When orthorhombic Ca<sub>3</sub>Pd<sub>2</sub>Ga<sub>9</sub> (space group Immm, orthorhombic) is calculated with r²SCAN, the distance to the convex hull is 2 meV atom⁻¹, the E<sub>coh</sub> is 3.46 eV/atom, the total density of states (TDOS) at E<sub>F</sub> is 0.27 per eV per atom, the γ<sub>band</sub> is 9.0 mJ/(mol K²) and the crystal density is 6.19 g/cm3. We ran r²SCAN on cubic Au<sub>3</sub>TaSe<sub>4</sub> (space group P-43m, cubic) and found that its lowest ω<sub>opt</sub>(Γ) (< 0 if imaginary) is 25.49 cm⁻¹, its Cp (300 K) is 193.76 J/(mol K) and its S_298.15 is 362.40 J/(mol K). We ran r²SCAN on Heusler TmPd2In and found that its distance to the convex hull is 0.0 meV atom⁻¹, its total density of states (TDOS) at E<sub>F</sub> is 0.45 per eV per atom, its γ<sub>band</sub> is 4.24 mJ/(mol K²) and its crystal density is 11.08 g/cm3. When rhombohedral Ti<sub>2</sub>AlC (space group R-3m, rhombohedral) ((11-20)-plane biaxial strain: -1.5%) is calculated with PBEsol+DMFT, the γ is 3.548 mJ/(mol K²). As measured, unstrained Ti2AlC (MAX phase, P63/mmc) has a Sommerfeld coefficient of 4.6 mJ/(mol K²) (low-temperature heat capacity). We ran r²SCAN on monoclinic Rb<sub>2</sub>Gd<sub>4</sub>Cu<sub>4</sub>S<sub>9</sub> (space group C2/m, monoclinic) and found that its heat capacity at constant volume (50 K) is 162 J/(mol K), its heat capacity at constant volume (100 K) is 304 J/(mol K), its heat capacity at constant volume (200 K) is 414 J/(mol K), its heat capacity at constant volume (298 K) is 445 J/(mol K), its heat capacity at constant volume (600 K) is 466 J/(mol K) and its heat capacity at constant volume (1000 K) is 471 J/(mol K). We ran r²SCAN on Mg2Ti3VS8 (space group Cm) and found that its distance to the convex hull is 57 meV atom⁻¹, its E<sub>coh</sub> is 4.81 eV/atom, its total density of states (TDOS) at E<sub>F</sub> is 0.19 per eV per atom, its γ<sub>band</sub> is 6.3 mJ/(mol K²) and its crystal density is 3.02 g/cm3. We ran r²SCAN on tetragonal BaIr<sub>2</sub>GeB (space group I4mm, tetragonal) and found that its distance to the convex hull is 23 meV atom⁻¹, its E<sub>coh</sub> is 5.90 eV/atom, its total density of states (TDOS) at E<sub>F</sub> is 0.54 per eV per atom, its γ<sub>band</sub> is 6.35 mJ/(mol K²), its crystal density is 10.28 g/cm3 and its formation energy with SOC is -0.612 eV/atom. We ran PBEsol+DMFT on Hf3TiTe8 (space group R-3m) and found that its γ is 9.02 mJ/(mol K²). We ran r²SCAN+U on orthorhombic CuMg<sub>14</sub>VO<sub>16</sub> (space group Pmmm, orthorhombic) and found that its distance to the convex hull is 58 meV atom⁻¹, its total density of states (TDOS) at E<sub>F</sub> is 0.05 per eV per atom, its γ<sub>band</sub> is 3.8 mJ/(mol K²) and its crystal density is 3.93 g/cm3. When orthorhombic Zr<sub>3</sub>IrCu<sub>2</sub> (space group Cmmm, orthorhombic) is calculated with r²SCAN, the distance to the convex hull is 67 meV atom⁻¹, the E<sub>coh</sub> is 5.75 eV/atom, the total density of states (TDOS) at E<sub>F</sub> is 0.83 per eV per atom, the γ<sub>band</sub> is 11.76 mJ/(mol K²), the crystal density is 9.38 g/cm3 and the formation energy with SOC is -0.414 eV/atom. When In3AlTe4 (space group Pmn21) is calculated with r²SCAN+rVV10, the distance to the convex hull is 111 meV atom⁻¹, the E<sub>coh</sub> is 3.05 eV/atom, the total density of states (TDOS) at E<sub>F</sub> is 0.25 per eV per atom, the γ<sub>band</sub> is 4.72 mJ/(mol K²), the crystal density is 5.60 g/cm3 and the formation energy with SOC is -0.326 eV/atom. We ran PBEsol+DMFT on orthorhombic ZrHfCrSe (space group Amm2, orthorhombic) (1:1 superlattice) (remark: doubtful: the result may owe much to the strain of another method's geometry) and found that its γ is 12.452 mJ/(mol K²). We ran r²SCAN on orthorhombic Mn<sub>3</sub>FeAs<sub>2</sub> (space group Ibam, orthorhombic) and found that its distance to the convex hull is 16 meV atom⁻¹, its E<sub>coh</sub> is 3.69 eV/atom, its total density of states (TDOS) at E<sub>F</sub> is 0.31 per eV per atom, its γ<sub>band</sub> is 4.38 mJ/(mol K²) and its crystal density is 6.81 g/cm3. When a (110) slab of tetragonal MgSc<sub>2</sub>Ni (space group P4/mmm, tetragonal) (4.5 Å thick) is calculated with PBEsol+DMFT, the γ is 10.828 mJ/(mol K²). We ran r²SCAN on MnPt2Ga2 (space group Pmmn) and found that its distance to the convex hull is 51 meV atom⁻¹, its E<sub>coh</sub> is 4.68 eV/atom, its total density of states (TDOS) at E<sub>F</sub> is 0.34 per eV per atom, its γ<sub>band</sub> is 4.00 mJ/(mol K²), its crystal density is 11.84 g/cm3 and its formation energy with SOC is -0.611 eV/atom. When tetragonal Ni<sub>15</sub>AlSn<sub>4</sub> (space group P4/mmm, tetragonal) is calculated with r²SCAN, the distance to the convex hull is 10 meV atom⁻¹, the E<sub>coh</sub> is 4.50 eV/atom, the total density of states (TDOS) at E<sub>F</sub> is 0.52 per eV per atom, the γ<sub>band</sub> is 24.4 mJ/(mol K²), the crystal density is 9.38 g/cm3 and the formation energy with SOC is -0.182 eV/atom. When Ca3NiGa3 (space group C2/m) is calculated with r²SCAN, the distance to the convex hull is 36 meV atom⁻¹, the E<sub>coh</sub> is 3.25 eV/atom, the total density of states (TDOS) at E<sub>F</sub> is 0.53 per eV per atom, the γ<sub>band</sub> is 8.75 mJ/(mol K²) and the crystal density is 4.01 g/cm3. We ran r²SCAN on Hf2TiN3 (space group Immm) and found that its distance to the convex hull is 36 meV atom⁻¹, its E<sub>coh</sub> is 7.19 eV/atom, its total density of states (TDOS) at E<sub>F</sub> is 0.28 per eV per atom, its γ<sub>band</sub> is 3.90 mJ/(mol K²), its crystal density is 11.2 g/cm3 and its formation energy with SOC is -1.887 eV/atom. We ran PBEsol+DMFT on monoclinic ordered Hf<sub>0.5</sub>Ti<sub>0.5</sub>TaO<sub>4</sub> (space group P2/m, monoclinic) (P = 7.5 GPa) and found that its γ is 23.994 mJ/(mol K²). We ran r²SCAN on platinum (Pt) and found that its lattice vibrational entropy at 50 K is 6.0 J/(mol K), its lattice vibrational entropy at 100 K is 16.8 J/(mol K), its lattice vibrational entropy at 200 K is 32.0 J/(mol K), its lattice vibrational entropy at 298 K is 41.5 J/(mol K), its lattice vibrational entropy at 600 K is 58.7 J/(mol K) and its lattice vibrational entropy at 1000 K is 71.3 J/(mol K). Experiment gives it a standard entropy of 41.8 J/(mol K) (fcc, 298 K). When a (001) film of Co2Pt (about 11 Å thick) is calculated with PBEsol+DMFT, the γ is 69.03 mJ/(mol K²). We ran r²SCAN on luzonite (Cu<sub>3</sub>AsS<sub>4</sub>) and found that its distance to the convex hull is 22 meV atom⁻¹, its E<sub>coh</sub> is 3.58 eV/atom, its total density of states (TDOS) at E<sub>F</sub> is 0.03 per eV per atom, its γ<sub>band</sub> is 0.64 mJ/(mol K²) and its crystal density is 4.51 g/cm3. When it is measured, the density is 4.4 g/cm³ (luzonite). When tetragonal ZrPt<sub>2</sub>Si<sub>2</sub> (space group P4/nmm, tetragonal) is calculated with r²SCAN, the distance to the convex hull is 52 meV atom⁻¹, the E<sub>coh</sub> is 6.24 eV/atom, the total density of states (TDOS) at E<sub>F</sub> is 0.40 per eV per atom, the γ<sub>band</sub> is 4.70 mJ/(mol K²), the crystal density is 11.06 g/cm3 and the formation energy with SOC is -0.957 eV/atom. When monoclinic La<sub>3</sub>FeAu (space group C2/m, monoclinic) is calculated with PBEsol+DMFT, the γ is 42.245 mJ/(mol K²). When WC-type VN (space group P-6m2) is calculated with PBEsol+DMFT, the γ is 0.502 mJ/(mol K²). Experimentally, VN (B1, Fm-3m) has a Sommerfeld coefficient of 8.6 mJ/(mol K²) (low-temperature specific heat). When cubic Na<sub>2</sub>Ca<sub>3</sub>Al<sub>2</sub>F<sub>14</sub> (space group I2<sub>1</sub>3, cubic) is calculated with r²SCAN, the heat capacity at constant volume (50 K) is 69 J/(mol K), the heat capacity at constant volume (100 K) is 195 J/(mol K), the heat capacity at constant volume (200 K) is 359 J/(mol K), the heat capacity at constant volume (298 K) is 430 J/(mol K), the heat capacity at constant volume (600 K) is 498 J/(mol K) and the heat capacity at constant volume (1000 K) is 514 J/(mol K). When trigonal GaSi<sub>5</sub> (space group P-3m1, trigonal) is calculated with PET-MAD, harmonic, at constant volume, on a structure that the potential relaxed and DFT didn't, the harmonic heat capacity at 298 K by a learned potential is 123.0 J/(mol K). We ran PBEsol+DMFT on Zr3MoCN3 (space group Amm2) and found that its γ is 7.816 mJ/(mol K²). When stannite Ag<sub>2</sub>CdSnS<sub>4</sub> is calculated with r²SCAN+rVV10, the heat capacity at constant volume (50 K) is 76.8 J/(mol K), the heat capacity at constant volume (100 K) is 123.2 J/(mol K), the heat capacity at constant volume (200 K) is 169.6 J/(mol K), the heat capacity at constant volume (298 K) is 184.8 J/(mol K), the heat capacity at constant volume (600 K) is 196.0 J/(mol K) and the heat capacity at constant volume (1000 K) is 198.4 J/(mol K). When orthorhombic AuGe (space group Fddd, orthorhombic) is calculated with r²SCAN, the distance to the convex hull is 140 meV atom⁻¹, the E<sub>coh</sub> is 3.51 eV/atom, the total density of states (TDOS) at E<sub>F</sub> is 0.42 per eV per atom, the γ<sub>band</sub> is 1.96 mJ/(mol K²), the crystal density is 11.79 g/cm3 and the formation energy with SOC is 0.131 eV/atom. When monoclinic MgPt<sub>2</sub> (space group C2/m, monoclinic) is calculated with r²SCAN, the distance to the convex hull is 25 meV atom⁻¹, the E<sub>coh</sub> is 5.05 eV/atom, the total density of states (TDOS) at E<sub>F</sub> is 0.52 per eV per atom, the γ<sub>band</sub> is 3.69 mJ/(mol K²), the crystal density is 14.92 g/cm3 and the formation energy with SOC is -0.664 eV/atom. We ran PBEsol+DMFT on α-CV<sub>2</sub> and found that its γ is 4.614 mJ/(mol K²). As measured, VC0.5 (alloy, orthorhombic, Pbcn) has a Sommerfeld coefficient of 2.27 mJ/(mol K²).